First-principles data

HgNaSb (F-43m)
functional: HSE06 with spin-orbit coupling
separation of the Weyl points nearest the Fermi level by HSE06: 0.00 Å⁻¹
log10 of the conduction electrons per cm³ at 300 K by HSE06: 19.7